[PET-MAD-S 1.6 (machine-learned potential)] In2Ga3Sb5 [Imm2]: volume of the unit cell = 625.1 Å³, number of formula units Z = 2
[r²SCAN] Ba2ZnAsBi [Cmc21]: volume of the unit cell = 697.5 Å³, number of atoms in the cell = 20
[r²SCAN] Zr3PdNiCuAl3 [P-6]: volume of the unit cell (9 atoms) = 150.0 Å³
[r²SCAN] MgMnCu4Si2S8 [Pm]: volume of the unit cell (Z = 1) = 296.2 Å³
[GGA-PBEsol] Fe2CoNi5 [Pmmm]: volume of the unit cell (Z = 1) = 84.76 Å³, volume per atom = 10.60 Å³
[HISS] Nb5WCo4 [P4/mmm]: volume of the unit cell (Z = 1) = 143.9 Å³
[GGA-PBEsol] NiSn [P6/mmm]: volume of the unit cell (6 atoms) = 100.9 Å³, volume per atom = 16.81 Å³
[OFR2] Zr3Sb2 [R-3m]: volume of the unit cell (hexagonal axes) = 735.7 Å³, number of atoms in the cell = 30
[DFT-LDA] ordered Mg2Si0.5Ge0.5 [R-3m]: volume of the unit cell (hexagonal axes, 18 atoms) = 369.4 Å³
[PET-MAD-S 1.6+D3(BJ) (machine-learned potential)] Cs2AgCl7 [I4/mmm]: volume of the unit cell (Z = 2) = 612.6 Å³
[GGA-PBEsol] In2Ga3As5 [R3m]: volume of the unit cell (hexagonal axes) = 745.6 Å³, number of formula units Z = 3, volume per atom = 24.85 Å³
[r²SCAN] SrTe3 [P-42_1m]: volume of the unit cell = 269.6 Å³, number of atoms in the cell = 8
[GFN1-xTB (tight binding)] In3Ga2Al2As7 [I-4m2] (remark: doubtful: the cell isn't fully relaxed): volume of the unit cell (28 atoms) = 676.7 Å³
[r²SCAN] ordered ZnGeSb1.5As0.5 [C2]: volume of the unit cell = 430.4 Å³, number of atoms in the cell = 16, volume per atom = 26.90 Å³
[HSE] MgHg2S3 [Cm]: volume of the unit cell (24 atoms) = 595.5 Å³
[HSE03] Sr3LiIn2 [P2/m]: volume of the unit cell (Z = 1) = 209.0 Å³, volume per atom = 34.83 Å³
[r²SCAN] CsCu2TaSe4 [Ama2]: volume of the unit cell (32 atoms) = 905.9 Å³
[PBE+U] GdMn2F8 [I-42m]: volume of the unit cell = 291.7 Å³, number of formula units Z = 2
[r²SCAN] YRh3B2 [P6/mmm]: volume of the unit cell (Z = 1) = 78.48 Å³, volume per atom = 13.08 Å³
[optB88-vdW] CoAl2 [Fm-3m]: volume of the unit cell = 179.8 Å³, number of formula units Z = 4
[r²SCAN] RbCu4PoS2 [P4/mmm]: volume of the unit cell (Z = 1) = 161.0 Å³
[DFT-LDA] InGa2AlAs4 [Cm]: volume of the unit cell = 376.3 Å³, number of atoms in the cell = 16, volume per atom = 23.52 Å³
[EAM (force field)] Ti5Pt3 [P-4m2]: volume of the unit cell (Z = 1) = 134.1 Å³
[r2SCAN+rVV10] Bi34Ir3Br37 [P1]: volume of the unit cell = 2423 Å³, number of formula units Z = 1
[r2SCAN+rVV10] RhTaMoO7 [P21/c]: volume of the unit cell (40 atoms) = 450.0 Å³, volume per atom = 11.25 Å³
[DFT-LDA] copper gallium oxide (CuGaO2) [C2/m]: volume of the unit cell = 86.39 Å³, number of formula units Z = 2, volume per atom = 10.80 Å³
[HSE06+D3] P2O3 [P-1]: volume of the unit cell (80 atoms) = 1106 Å³
[PET-MAD-S 1.6 (machine-learned potential)] LaPd5Al2 [I4/mmm]: volume of the unit cell (16 atoms) = 264.4 Å³
[r²SCAN] ordered In0.5Ga0.5Te0.5S0.5 [Ima2]: volume of the unit cell = 440.4 Å³, number of atoms in the cell = 16
[HSE] GaAlNSb [Pmn2_1]: volume of the unit cell (Z = 2) = 151.0 Å³, volume per atom = 18.88 Å³
[optB88-vdW] La2HfZrGe2 [Immm]: volume of the unit cell = 303.0 Å³, number of formula units Z = 2, volume per atom = 25.25 Å³
[r²SCAN] rock-salt niobium carbide [Fm-3m]: volume of the unit cell (Z = 4) = 90.03 Å³